Calculated properties

Q: What does r2SCAN+U+rVV10 give for Cl2 Co1 H2 O2 Yb1 [Pm]?
A: The states at the Fermi level is 0.85 per eV per atom.